{"formula": "intermetallic ScMgPtZn", "sg": "F-43m, No. 216", "xc": "r²SCAN", "average volume per atom [A^3/atom]": 16.9}
{"formula": "Na2AgMgF6 (sodium silver magnesium fluoride)", "sg": "P21/c, No. 14", "xc": "HSE", "calculated smallest valence-to-conduction band separation at the same k-point [eV]": 3.15}
{"formula": "Ca3PdN (calcium palladium nitride)", "sg": "Pm-3m, No. 221", "xc": "r²SCAN", "E_form of the lowest-energy stoichiometric antisite pair [eV]": 2.79}
{"formula": "Ca2Zn2Sb3", "sg": "C2/m", "xc": "r2SCAN+rVV10", "average Bader volume of Ca [Å³]": 14.8, "average Bader volume of Zn [Å³]": 17.7, "average Bader volume of Sb [Å³]": 39.1}
{"formula": "Fm-3m Au(111) on Pm-3m TiRe(111)", "xc": "r2SCAN+rVV10", "W_sep [J m⁻²]": 3.62, "d_min (film–substrate) [Å]": 2.69, "contact potential [eV]": 0.905}
{"formula": "SrAu6Al", "sg": "P4/mmm", "xc": "r²SCAN", "electronic density of states at the Fermi level N(EF) [per eV per atom]": 0.42}
{"formula": "RbPbAlTe3 (rubidium lead aluminum telluride)", "sg": "Cmcm, No. 63", "xc": "r2SCAN+rVV10", "energy above the ground-state hull [meV/atom]": 41, "cohesion energy [eV per atom]": 3.30, "volumetric mass density [g/cm^3]": 5.33, "formation energy E_f calculated with spin–orbit coupling (SOC) [eV per atom]": -0.727}
{"formula": "V2CP MAX phase", "xc": "r²SCAN", "F_vib including zero-point energy at 50 K [meV/atom]": 69, "F_vib including zero-point energy at 100 K [meV/atom]": 68, "F_vib including zero-point energy at 200 K [meV/atom]": 62, "F_vib including zero-point energy at 298 K [meV/atom]": 49, "F_vib including zero-point energy at 600 K [meV/atom]": -27, "F_vib including zero-point energy at 1000 K [meV/atom]": -183}
{"formula": "Pb4ZrTi3O12", "sg": "I4mm", "experiment": "PbZr0.25Ti0.75O3 (alloy, tetragonal perovskite, P4mm): static permittivity = 300 (at 1 kHz, sputtered film on Pt/Ti/Si)", "xc": "r²SCAN", "static relative permittivity": 72.6}
{"formula": "distorted inverse spinel LiCuVO4", "case": "calculated at 300 K", "xc": "r²SCAN", "median vg (heat carriers, lowest-κ direction) [km/s]": 2.3}
{"formula": "Ba2AgAlS4", "sg": "P21/c", "xc": "r2SCAN+rVV10", "EFG tensor eigenvalue Vzz for Ag [×10²¹ V/m²]": -8.01, "EFG asymmetry parameter η at the Ag site": 0.49, "EFG tensor eigenvalue Vzz for Al [×10²¹ V/m²]": 0.55, "EFG asymmetry parameter η at the Al site": 0.78, "magnitude of the Al quadrupole coupling constant [MHz]": 1.95, "position of the highest-frequency peak in the aluminum NQR spectrum [MHz]": 0.534}
{"formula": "SrHg2CdF8 (strontium mercury cadmium fluoride)", "sg": "I-4m2, No. 119", "xc": "r²SCAN", "energy above the ground-state hull [meV/atom]": 11, "cohesion energy [eV per atom]": 3.38, "volumetric mass density [g/cm^3]": 7.24, "formation energy E_f calculated with spin–orbit coupling (SOC) [eV per atom]": -2.467}
{"formula": "Mg2Pt5Si (magnesium platinum silicide)", "sg": "Pbam, No. 55", "xc": "r²SCAN", "calculated band-gap energy (incl. SOC) [eV]": 0.00}
{"formula": "intermetallic LaMgRhIn3", "sg": "Pmma, No. 51", "xc": "r²SCAN", "EFG tensor eigenvalue Vzz for La [×10²¹ V/m²]": -5.80, "EFG asymmetry parameter η at the La site": 0.95, "magnitude of the La quadrupole coupling constant [MHz]": 28.9, "position of the highest-frequency peak in the lanthanum NQR spectrum [MHz]": 5.59, "EFG tensor eigenvalue Vzz for Mg [×10²¹ V/m²]": -2.94, "EFG asymmetry parameter η at the Mg site": 0.02}
{"formula": "intermetallic Ca3Ir", "sg": "Pnma, No. 62", "xc": "r²SCAN", "calculated energy gap [eV]": 0.00}
{"formula": "AlGaAs2(112) (P-4m2) [zincblende (110)] deposited on calcium metaniobate (100) (Pbcn)", "xc": "r2SCAN+rVV10", "W_sep [J m⁻²]": 0.64, "d_min (film–substrate) [Å]": 1.78, "interface dipole Δ [eV]": 2.60}